Computed values

HfMoCo4ZnAl [P4/mmm] was studied in r2SCAN meta-GGA, where its conventional cell volume equals 105.0 Å³, its number of atoms in the cell equals 8 and its volume per atom equals 13.13 Å³.
Within r2SCAN meta-GGA, AsCuV [P4/nmm] is found to have a unit cell volume of 85.04 Å³, a number of atoms in the cell of 6 and a volume per atom of 14.17 Å³.
Within PBE+D3(BJ), Pt$_{5}$S$_{3}$Se$_{7}$ [Cm] is found to have a cell volume V (30 atoms) of 572.3 Å³.
CaMgO$_{10}$W$_{4}$ [Amm2] was studied in MACE-MPA-0 (machine-learned potential), where its unit cell volume equals 449.4 Å³ and its number of formula units Z equals 2.
Within r2SCAN meta-GGA, Au$_{3}$Zr [Pmmn] is found to have a cell volume V of 146.1 Å³ and a number of formula units Z of 2.
Within PET-OMAD-S (machine-learned potential), RbW2O6 [Fm-3m] is found to have a unit cell volume of 469.0 Å³ and a number of atoms in the cell of 36.
I$_{5}$Li$_{2}$Rb$_{3}$ [Imm2] was studied in r2SCAN+rVV10, where its unit-cell volume equals 748.2 Å³ and its number of formula units Z equals 2.
Within GGA-PBEsol, TaTi2O6 [P-31c] is found to have a conventional cell volume (Z = 2) of 191.8 Å³.
Within SevenNet-0 (machine-learned potential), A15 Ti3Ir [Pm-3n] is found to have a volume of the conventional unit cell (Z = 2) of 126.4 Å³.
C$_{10}$H$_{6}$O$_{6}$ [C2/c] was studied in rVV10 (remark: doubtful: two programs disagree under rVV10), where its unit cell volume (Z = 4) equals 869.0 Å³.
Within GGA-PBEsol, CdCoOS [P4/nmm] is found to have a conventional cell volume (8 atoms) of 116.5 Å³.
Within r2SCAN meta-GGA, Cd$_{9}$K$_{14}$Tl$_{21}$ [P$\bar{6}$2m] is found to have a cell volume (44 atoms) of 1502 Å³.
AuInNiPd [Pmmm] was studied in r2SCAN meta-GGA, where its conventional cell volume (4 atoms) equals 62.22 Å³ and its volume per atom equals 15.55 Å³.
AsHf$_{3}$V$_{6}$W$_{4}$ [P6$_{3}$/mmc] was studied in GGA-PBE, where its volume of the conventional unit cell equals 485.0 Å³ and its number of atoms in the cell equals 28.
Within GGA-PBE, BaNbO$_{6}$Sc$_{2}$ [R32] is found to have a volume of the conventional unit cell (hexagonal axes) of 411.5 Å³ and a number of atoms in the cell of 30.
Within PET-OMat-S (machine-learned potential), InGaPSb [Pmm2] is found to have a unit cell volume of 224.5 Å³ and a number of atoms in the cell of 8.
Within r2SCAN meta-GGA, hexagonal yttrium disilicide is found to have a unit cell volume (Z = 1) of 57.39 Å³ and a volume per atom of 19.13 Å³.
HfSSe [P3m1] was studied in PBE+D3(BJ), where its cell volume V (3 atoms) equals 68.89 Å³ and its volume per atom equals 22.96 Å³.
O$_{48}$Sc$_{11}$VW$_{12}$ [P2/m] was studied in r2SCAN+U, where its volume of the unit cell (72 atoms) equals 837.4 Å³.
FeMnNiPt [P4mm] was studied in MACE-MPA-0 (machine-learned potential), where its cell volume V equals 53.35 Å³ and its number of formula units Z equals 1.
Within r2SCAN+rVV10, La6IrSb2 [P-62m] is found to have a unit cell volume of 279.0 Å³, a number of atoms in the cell of 9 and a volume per atom of 31.00 Å³.
Zn3HgS3Te [Amm2] was studied in Stillinger-Weber (force field), where its cell volume V (16 atoms) equals 374.3 Å³ and its volume per atom equals 23.40 Å³.
CoPdNi [P3m1] was studied in PET-OMat-S (machine-learned potential), where its cell volume V (3 atoms) equals 37.59 Å³.
Nb2IrAl3 [P63/mmc] was studied in MS-B86bl, where its volume of the conventional unit cell equals 185.8 Å³ and its number of atoms in the cell equals 12.
Within r2SCAN meta-GGA, anhydrite (calcium sulphate) [Cmcm] is found to have a unit cell volume of 304.7 Å³ and a number of formula units Z of 4.
C$_{5}$NNb$_{6}$ [P$\bar{3}$1m] was studied in PET-OMat-S (machine-learned potential), where its unit cell volume equals 135.6 Å³, its number of formula units Z equals 1 and its volume per atom equals 11.30 Å³.
Within r2SCAN meta-GGA, BaMgO$_{6}$Ta$_{2}$ [R3] is found to have a unit-cell volume (hexagonal axes, Z = 3) of 381.3 Å³ and a volume per atom of 12.71 Å³.
Within GGA-PBE, TiMo2C [I4/mmm] is found to have a conventional cell volume of 109.0 Å³ and a number of atoms in the cell of 8.
Li2BrCl [P4/mmm] was studied in PET-MAD-S 1.6+D3(BJ) (machine-learned potential), where its cell volume V equals 72.27 Å³ and its number of atoms in the cell equals 4.
Within r2SCAN meta-GGA, BeCr$_{2}$S$_{4}$ [Fd$\bar{3}$m] is found to have a unit cell volume of 907.8 Å³ and a number of formula units Z of 8.
Within MACE-MPA-0 (machine-learned potential), Co$_{2}$Fe$_{2}$Ni$_{2}$PdPt [R3m] is found to have a volume of the conventional unit cell (hexagonal axes, Z = 3) of 305.2 Å³.
InN$_{2}$Sc [P4/nmm] was studied in HSE06 hybrid DFT, where its unit cell volume equals 95.63 Å³ and its number of atoms in the cell equals 8.